Calculated properties

[r2SCAN+rVV10] PdCl5 (space group P-1): electron mass within layers = 2.6 m_e, electron density of states mass = 4.6 m_e, effective density of conduction states at 300 K = 2.4e+20 per cm³, distance to the next conduction band of its spin = 0.04 eV, hole mass = 1.9 m_e, hole mass within layers = 1.4 m_e
[HSE06] Ti5S8 (space group C2/m): sizes of the largest moments within atomic spheres (Ti) = 0.52 μB
[r2SCAN] Fe3AlSi2(001) (space group P4/mmm), terminated by Fe over Si: work function = 4.19 eV
[HSE06] Ba2SrTeO6 (space group R-3): calculated least direct gap = 5.41 eV, calculated band gap with spin-orbit coupling = 5.29 eV
[PBEsol] ordered In0.5Al0.5P0.5Sb0.5 (space group R3m): formation energy = -0.16 eV per atom
[rev-vdW-DF2] Ba2LaPdO6 (space group Fm-3m): density of states within about 0.2 eV of the Fermi level = 0.896 states/eV per atom
[HSE06 with spin–orbit coupling] ordered Mg0.75Hg0.25Te (space group P-43m), n-type carriers: Seebeck coefficient at 900 K (doping 1e+18 per cm³) = -468 μV/K, Seebeck coefficient at 900 K (doping 1e+19 per cm³) = -277 μV/K, Seebeck coefficient at 900 K (doping 1e+20 per cm³) = -118 μV/K
[G₀W₀@r2SCAN] beta-KSiH3: calculated least direct gap by G0W0, before the exciton = 4.22 eV
[r2SCAN] Hf2MnFe (space group P4/mmm): site moments (Hf) = -0.48 μB, site moments (Mn) = 3.15 μB, site moments (Fe) = 2.08 μB
[r2SCAN] PuFeAl2 (space group Cmcm): calculated band gap = 0.00 eV
[r2SCAN] YAu2GaAl (space group P4/nmm), (112) surface, ending in AuGa over Y2Au2Al2: outer atoms move out from slab middle (Ga) = 0.11 Å, outer atoms move out from slab middle (Au) = -0.41 Å
[r2SCAN] Sr3Al4 (space group Immm): unscreened plasma energy of free electrons = 2.72 eV, least unscreened plasma energy over polarisations = 2.11 eV, lowest plasmon = 11.20 eV, plasmonic quality −ε1/ε2 at 633 nm = 0.37, sunlight absorbed by an opaque piece = 49 %, daylight through a 10 nm film = 40 %
[HSE06] Y2PtAl (space group Amm2) (remark: doubtful: it includes the strain energy of another functional's geometry): formation energy = -0.95 eV per atom
[r2SCAN+rVV10] Cu3GeSe4(211) (space group I-42m): surface energy = 0.69 J/m²
[r2SCAN+rVV10] C16H24AgKN4O12 (space group I4/m): energy above hull = 162 meV/atom, cohesive energy = 4.66 eV/atom, density = 1.93 g/cm³
[r2SCAN] B2 RhIn(110), terminated by RhIn over RhIn: tensile surface stress averaged over directions = 3.8 N/m
[r2SCAN] Li5Si3 (space group R-3m): net magnetic moment = 0.00 μB per atom
[LDA] ordered Cd0.25Zn0.75Se (space group Amm2), tellurium replacing selenium (Te_{Se}) (next to 2 Cd and 2 Zn), 1/16 substitution (remark: doubtful: it includes the strain energy of another functional's geometry): substitution energy = 0.76 eV
[r2SCAN] ScZrTi2P2 (space group I4mm): field gradient Vzz (Sc) = -2.47 ×10²¹ V/m², field gradient's asymmetry (Sc) = 0.01, quadrupole coupling size (Sc) = 13.1 MHz, highest NQR line (Sc) = 2.81 MHz, field gradient Vzz (Zr) = -5.69 ×10²¹ V/m², field gradient's asymmetry (Zr) = 0.01
[r2SCAN+U+rVV10] Tl5FeCl8 (space group F-43m): electrons per atom (filled shells, Tl 6s) = 1.9, band centre from the valence band top (filled shells, Tl 6s) = -3.06 eV, electrons per atom (filled shells, Tl 6p) = 0.8, electrons per atom (filled shells, Fe 3d) = 5.8, band centre from the valence band top (filled shells, Fe 3d) = -6.26 eV, electrons per atom (filled shells, Cl 3p) = 5.5
[r2SCAN] Mg2Fe3As (space group R-3m): volume = 14.5 Å³ per atom
[r2SCAN+rVV10 shifted to the HSE06 gap] Cs2USe3 (space group C2/m): refractive index at 589 nm (perpendicular to the ab plane) = 2.20, refractive index at 589 nm (along a) = 2.33, refractive index at 589 nm (along b) = 2.34
[vdW-DF2] BaCd3O4 (space group Cmmm): density of states within about 0.2 eV of the Fermi level = 0.192 states/eV per atom
[r2SCAN] K2CuF5 (space group P4/mmm): field gradient Vzz (K) = 1.37 ×10²¹ V/m², field gradient's asymmetry (K) = 0.59, quadrupole coupling size (K) = 2.00 MHz, highest NQR line (K) = 1.06 MHz, field gradient Vzz (Cu) = 8.05 ×10²¹ V/m², field gradient's asymmetry (Cu) = 0.00